Calculated properties

FePd (R-3m), Mn substituting for Fe, 1 in 16 by PBE -> D(E) averaged from about 0.4 eV below to about 0.4 eV above EF 0.966 states/eV per atom, spin polarization P close to the Fermi level -65.40 %, total spin magnetic moment of the cell 52.57 μB, maximum spin magnetic moment on a single atom 3.667 μB
3R-silver indium oxide, ε_biax = +2.4% in the (0001) plane by PBE+D3 -> electron band mass 0.31 m_e
TiCuCoAl (P4mm) by LDA (VWN) -> D(E) averaged from about 0.2 eV below to about 0.2 eV above EF 0.716 states/eV per atom, mean magnitude of the group velocity on the Fermi surface 2.966 10⁵ m/s
ZnGa2TiN4 (P-42m, tetragonal) by r2SCAN -> ΔEf -0.81 eV atom⁻¹
calcium metaniobate (CaNb2O6) (P-31m, trigonal) by HSE06 -> calculated band gap Eg 5.27 eV
Pr2ZnTiO6 (R-3, rhombohedral) by r2SCAN (remark: 4f moments left out) -> net spin moment 0.00 μB per atom
LaLiSi3 (I4mm, tetragonal) by PET-MAD-S 1.6 (machine-learned potential) (remark: without LO-TO splitting) -> top zone-centre optical mode 476 cm^-1
Na3AgBr4 (Pm-3m, cubic) by PET-OMAD-S (machine-learned potential) -> volume 24.9 Å³ per atom